Computed values

amorphous Si77Mg23 oxynitride with 32% N; r²SCAN+rVV10 (remark: a learned potential made the glass); κ_min (Cahill-Pohl, 300 K) 1.3 W m-1 K-1; Cahill-Pohl minimum thermal conductivity at high temperature 1.7 W m-1 K-1; longitudinal acoustic (LA) sound velocity vLA 7.36 km/s; transverse acoustic velocity 4.24 km/s
a-GeSiTeSe (atomic ratio Ge:Si:Te:Se = 27:24:23:26); r²SCAN+rVV10 (remark: a learned potential made the glass; its conductivities tend to be high); κ_min (Cahill-Pohl, 300 K) 0.36 W m-1 K-1; Cahill-Pohl minimum thermal conductivity at high temperature 0.37 W m-1 K-1; longitudinal acoustic (LA) sound velocity vLA 2.97 km/s; transverse acoustic velocity 1.66 km/s
a-Si–Ge–Al–B–O (16 at.% Si, 10.1 at.% Ge, 4.5 at.% Al, 4.2 at.% B and 65.2 at.% O); r²SCAN+rVV10 (remark: a learned potential made the glass); κ_min (Cahill-Pohl, 300 K) 0.92 W m-1 K-1; Cahill-Pohl minimum thermal conductivity at high temperature 1.0 W m-1 K-1; longitudinal acoustic (LA) sound velocity vLA 4.90 km/s; transverse acoustic velocity 2.94 km/s
a-Sn–In–Al–Zn–O (17.2 at.% Sn, 10.1 at.% In, 6 at.% Al, 4.1 at.% Zn and 62.6 at.% O); r²SCAN+rVV10 (remark: a learned potential made the glass); κ_min (Cahill-Pohl, 300 K) 0.99 W m-1 K-1; Cahill-Pohl minimum thermal conductivity at high temperature 1.1 W m-1 K-1; longitudinal acoustic (LA) sound velocity vLA 5.31 km/s; transverse acoustic velocity 2.75 km/s
a-SiCN:H (25 at.% Si, 42 at.% C, 28 at.% N and 5 at.% H, 2.903 g/cc); r²SCAN+rVV10 (remark: a learned potential made the glass; the alloy has partly unmixed); κ_min (Cahill-Pohl, 300 K) 1.7 W m-1 K-1; Cahill-Pohl minimum thermal conductivity at high temperature 3.0 W m-1 K-1; longitudinal acoustic (LA) sound velocity vLA 11.0 km/s; transverse acoustic velocity 6.34 km/s
amorphous Ge25As14Te33Se28; r²SCAN+rVV10 (remark: a learned potential made the glass; its conductivities tend to be high); κ_min (Cahill-Pohl, 300 K) 0.25 W m-1 K-1; Cahill-Pohl minimum thermal conductivity at high temperature 0.25 W m-1 K-1; longitudinal acoustic (LA) sound velocity vLA 2.19 km/s; transverse acoustic velocity 1.18 km/s
a-Zn–Sn–Al–Ga–O (16.3 at.% Zn, 12.6 at.% Sn, 7.7 at.% Al, 4.1 at.% Ga and 59.3 at.% O); r²SCAN+rVV10 (remark: a learned potential made the glass); κ_min (Cahill-Pohl, 300 K) 1.1 W m-1 K-1; Cahill-Pohl minimum thermal conductivity at high temperature 1.2 W m-1 K-1; longitudinal acoustic (LA) sound velocity vLA 5.67 km/s; transverse acoustic velocity 2.92 km/s
a-Zr–Al–Ta–O (12.4 at.% Zr, 11.4 at.% Al, 9.7 at.% Ta and 66.4 at.% O); r²SCAN+rVV10 (remark: a learned potential made the glass); κ_min (Cahill-Pohl, 300 K) 1.0 W m-1 K-1; Cahill-Pohl minimum thermal conductivity at high temperature 1.2 W m-1 K-1; longitudinal acoustic (LA) sound velocity vLA 5.51 km/s; transverse acoustic velocity 2.88 km/s
a-Si–Y–O–N (26 at.% Si, 10.1 at.% Y, 57.5 at.% O and 6.4 at.% N); r²SCAN+rVV10 (remark: a learned potential made the glass); κ_min (Cahill-Pohl, 300 K) 1.1 W m-1 K-1; Cahill-Pohl minimum thermal conductivity at high temperature 1.2 W m-1 K-1; longitudinal acoustic (LA) sound velocity vLA 5.82 km/s; transverse acoustic velocity 3.29 km/s
a-GeTe (atomic ratio Ge:Te = 22:78); r²SCAN+rVV10 (remark: a learned potential made the glass; its conductivities tend to be high); κ_min (Cahill-Pohl, 300 K) 0.23 W m-1 K-1; Cahill-Pohl minimum thermal conductivity at high temperature 0.23 W m-1 K-1; longitudinal acoustic (LA) sound velocity vLA 2.16 km/s; transverse acoustic velocity 1.17 km/s
a-SbTeSe (atomic ratio Sb:Te:Se = 28:10:62); r²SCAN+rVV10 (remark: a learned potential made the glass; its conductivities tend to be high); κ_min (Cahill-Pohl, 300 K) 0.25 W m-1 K-1; Cahill-Pohl minimum thermal conductivity at high temperature 0.26 W m-1 K-1; longitudinal acoustic (LA) sound velocity vLA 2.20 km/s; transverse acoustic velocity 1.17 km/s
a-GeSeS (atomic ratio Ge:Se:S = 8:61:31); r²SCAN+rVV10 (remark: a learned potential made the glass; its conductivities tend to be high); κ_min (Cahill-Pohl, 300 K) 0.25 W m-1 K-1; Cahill-Pohl minimum thermal conductivity at high temperature 0.26 W m-1 K-1; longitudinal acoustic (LA) sound velocity vLA 2.15 km/s; transverse acoustic velocity 1.12 km/s
amorphous Ga11Te89; r²SCAN+rVV10 (remark: a learned potential made the glass; its conductivities tend to be high); κ_min (Cahill-Pohl, 300 K) 0.23 W m-1 K-1; Cahill-Pohl minimum thermal conductivity at high temperature 0.23 W m-1 K-1; longitudinal acoustic (LA) sound velocity vLA 2.18 km/s; transverse acoustic velocity 1.17 km/s
a-In–Si–Sn–O (22.6 at.% In, 10.4 at.% Si, 4.1 at.% Sn and 62.9 at.% O); r²SCAN+rVV10 (remark: a learned potential made the glass); κ_min (Cahill-Pohl, 300 K) 0.91 W m-1 K-1; Cahill-Pohl minimum thermal conductivity at high temperature 1.0 W m-1 K-1; longitudinal acoustic (LA) sound velocity vLA 4.99 km/s; transverse acoustic velocity 2.55 km/s
a-SiBN:H (10 at.% Si, 20 at.% B, 30 at.% N and 40 at.% H, 1.727 g/cc); r²SCAN+rVV10 (remark: a learned potential made the glass); κ_min (Cahill-Pohl, 300 K) 1.4 W m-1 K-1; Cahill-Pohl minimum thermal conductivity at high temperature 1.7 W m-1 K-1; longitudinal acoustic (LA) sound velocity vLA 6.49 km/s; transverse acoustic velocity 3.59 km/s
amorphous Al73Si16Ti11 oxide; r²SCAN+rVV10 (remark: a learned potential made the glass); κ_min (Cahill-Pohl, 300 K) 1.3 W m-1 K-1; Cahill-Pohl minimum thermal conductivity at high temperature 1.7 W m-1 K-1; longitudinal acoustic (LA) sound velocity vLA 7.21 km/s; transverse acoustic velocity 3.96 km/s